Within PBE+U, tetragonal EuPt2Bi2 (P4/nmm) is found to have a cell volume (Z = 2) of 263.2 Å³.
Within PBEsol, La2Ni2GeSi (P-6m2) is found to have a cell volume of 121.3 Å³ and a number of atoms in the cell of 6.
Within PBE, cubic SrTiO3 is found to have a cell volume (5 atoms) of 61.33 Å³.
Within MACE-MPA-0 (machine-learned potential), rock-salt ZrN (Fm-3m) is found to have a conventional cell volume (Z = 4) of 97.95 Å³.
Within r2SCAN+rVV10, hexagonal HfOS (P63mc) is found to have a volume of the conventional unit cell (Z = 2) of 93.42 Å³ and a volume per atom of 15.57 Å³.
Within r2SCAN+U+rVV10, orthorhombic VF4 (Pmna) is found to have a unit cell volume (Z = 2) of 121.2 Å³ and a volume per atom of 12.12 Å³.
La2NTeF (I-4m2) was studied in r²SCAN, where its unit cell volume (10 atoms) equals 228.5 Å³.
rhombohedral Li3CrH6 (R-3) was studied in r²SCAN, where its volume of the conventional unit cell (hexagonal axes, 60 atoms) equals 522.6 Å³.
Within r²SCAN, cubic Al3TiN4 (Pm-3m) is found to have a cell volume V (Z = 1) of 69.36 Å³.
monoclinic TeSe3O8 (C2) was studied in r²SCAN, where its volume of the conventional unit cell equals 348.5 Å³ and its number of formula units Z equals 2.
rhombohedral Sr2Au3Pb (R-3m) was studied in r2SCAN+rVV10, where its volume of the unit cell (hexagonal axes) equals 440.2 Å³ and its number of formula units Z equals 3.
cubic Rh2Bi (Fm-3m) was studied in PBEsol, where its volume of the unit cell (Z = 4) equals 229.5 Å³.
cubic ordered Hf0.5Zr0.5Rh2 (F-43m) was studied in HSE06, where its unit cell volume equals 386.2 Å³ and its number of atoms in the cell equals 24.
hexagonal InAlO3 (P63mc) was studied in r²SCAN, where its unit cell volume equals 217.4 Å³, its number of formula units Z equals 4 and its volume per atom equals 10.87 Å³.
tetragonal TaCoSi (P4/nmm) was studied in PBEsol, where its conventional cell volume equals 90.26 Å³, its number of atoms in the cell equals 6 and its volume per atom equals 15.04 Å³.
Within PBE, tetragonal ZrRuNiSi2 (I-4m2) is found to have a unit cell volume of 147.0 Å³ and a number of atoms in the cell of 10.
Within r²SCAN, perovskite SrVO3 is found to have a cell volume V of 56.65 Å³, a number of formula units Z of 1 and a volume per atom of 11.33 Å³.
Within PBEsol, rhombohedral ZnSc4As4S (R3m) is found to have a unit-cell volume (hexagonal axes, Z = 3) of 780.0 Å³ and a volume per atom of 26.00 Å³.
monoclinic Al2CrN3 (C2/m) was studied in PBEsol, where its cell volume V equals 100.9 Å³ and its number of atoms in the cell equals 12.
Within PBEsol, rhombohedral TiCoAl2 (R-3m) is found to have a cell volume V (hexagonal axes) of 169.3 Å³, a number of atoms in the cell of 12 and a volume per atom of 14.11 Å³.
Within SOGGA11-X, monoclinic CaO2 (C2/c) is found to have a unit cell volume (12 atoms) of 149.7 Å³.
tetragonal TiW2Al2 (P4/mbm) was studied in optB88-vdW, where its cell volume V equals 155.6 Å³ and its number of formula units Z equals 2.
monoclinic SrPdIn (C2/m) was studied in r²SCAN, where its unit cell volume equals 309.5 Å³ and its number of formula units Z equals 4.
Within PET-OMAD-S (machine-learned potential), orthorhombic HfSi2O6 (C222) is found to have a volume of the conventional unit cell of 304.7 Å³ and a number of formula units Z of 2.
monoclinic YScN2 (C2/m) was studied in PET-OMat-S (machine-learned potential), where its unit cell volume (16 atoms) equals 210.8 Å³.
rhombohedral Cs2BiPb3 (R-3m) was studied in PBEsol, where its volume of the conventional unit cell (hexagonal axes) equals 663.5 Å³ and its number of atoms in the cell equals 18.
Within rVV10, tetragonal Ta2AuSi (P4/mmm) is found to have a unit cell volume (Z = 1) of 67.40 Å³ and a volume per atom of 16.85 Å³.
orthorhombic KAuCd3 (Cmcm) was studied in r²SCAN, where its unit cell volume equals 538.6 Å³, its number of formula units Z equals 4 and its volume per atom equals 26.93 Å³.
monoclinic Ga2Al5N7 (C2/m) was studied in r²SCAN, where its cell volume (Z = 2) equals 240.0 Å³.
Within r2SCAN+rVV10, orthorhombic TlUTiTe5 (Pmma) is found to have a volume of the unit cell (16 atoms) of 506.9 Å³ and a volume per atom of 31.68 Å³.
Within HSE06, orthorhombic PdLi4 (Immm) is found to have a unit cell volume of 161.9 Å³ and a number of atoms in the cell of 10.
LaIrSi3 (I4mm) was studied in AM05, where its unit cell volume equals 176.6 Å³ and its number of formula units Z equals 2.